SevenNet-0 (machine-learned potential) run on TiNb₂HfO₈ (No. 6), -2.4% [100] uniaxial strain finished: E(ε) − E(0) = 2.026 meV per atom, uniaxial stress (tension positive) = -2.131 GPa
DFT (PBEsol) run on C (No. 227), +1.6% [001] uniaxial strain finished: E(ε) − E(0) = 3.719 meV per atom, uniaxial stress (tension positive) = 16.49 GPa
PBE+D3(BJ) run on Ag, -3% (001) biaxial strain (remark: doubtful) finished: E(ε) − E(0) = 9.174 meV per atom
DFT (PBE) run on antifluorite Li₂O, +1.5% shear, axes [001] and [110] finished: E(ε) − E(0) = 0.323 meV per atom, τ = 0.845 GPa
PET-OMat-S (machine-learned potential) run on Sn₂Fe₃Cr₃ (No. 187), -1% [0001] uniaxial strain finished: E(ε) − E(0) = 1.046 meV per atom, uniaxial stress (tension positive) = -2.396 GPa
DFT (PBE) run on GaBAs2 (P-4m2), -1.2% biaxial strain in the (001) plane finished: E(ε) − E(0) = 3.369 meV per atom, half-trace of the in-plane stress tensor (compression negative) = -2.135 GPa
rigid-ion Morse (force field) run on ordered Mg₀.₄Zn₀.₆O (No. 8), +1% [100] uniaxial strain finished: E(ε) − E(0) = 0.519 meV per atom, uniaxial stress (tension positive) = 1.415 GPa
PBE+D3(BJ) run on Cd₂MgCaCl₈ (No. 10), +2.25% shear, axes [010] and [100] finished: E(ε) − E(0) = 0.659 meV per atom, τ = 0.375 GPa